monoclinic Co2Rb3F9 (space group C2)
functional: r2SCAN+U
largest sphere-integrated spin magnetic moment: 3.04 Bohr magnetons
average spin splitting in the highest 1 eV of occupied states: 0.026 eV
average spin splitting within 1 eV above the conduction band minimum: 0.019 eV
energy difference E_non-AM − EAM between the most stable non-altermagnetic and altermagnetic orders: 0.1 meV per magnetic atom